DFT results

Q: What does WC give for MoN in Pnma?
A: The electronic density of states near the Fermi level (within about 0.4 eV) is 0.412 states/eV per atom.

Task: estimate the r²SCAN+rVV10 result for NaHgAlCl6 in C2.
Answer: m_h* (⊥ bc plane) 2.3 mₑ, hole effective mass along the c axis 12 mₑ and m*_h,b 21 mₑ

Q: What does r²SCAN+rVV10 give for FeGeOSe in Pca21 (remark: has imaginary modes; may be too low, without LO-TO splitting)?
A: The max. phonon frequency is 537 1/cm.

Task: estimate the r²SCAN result for YCoZnGe2 in Pmma.
Answer: minimum cobalt–germanium bond distance d_min 2.44 Å, minimum cobalt–zinc bond distance d_min 2.49 Å and minimum yttrium–zinc bond distance d_min 2.86 Å

Q: What does HSE give for GaAl4AsSb4 in R3m?
A: The formation energy from the elements is -0.3 eV per atom.

Task: estimate the r²SCAN result for SrCuSb2 in P4/nmm (at the lattice parameters of CaCuSb2).
Answer: mean nearest-neighbour distance 2.882 Å and ⟨d⟩ from the Sr site to its 12 NNs 3.318 Å

Task: estimate the r²SCAN result for FrLiCmO3 in Cmcm.
Answer: bandgap calculated with spin–orbit coupling (SOC) 0.00 eV

Q: What does HSE give for CuMnP2O7 in C2?
A: The calculated E_g^dir is 2.21 eV.